DFT results

At the optB88-vdW level, HgS (mercury sulfide) [No. 154] shows a unit-cell volume of 139.6 Å³ and a number of atoms in the cell of 6.
According to DFT-r2SCAN, Ba2RuSnO6 (barium ruthenium tin oxide) [No. 123] (remark: doubtful) has a unit cell volume (Z = 1) of 135.3 Å³.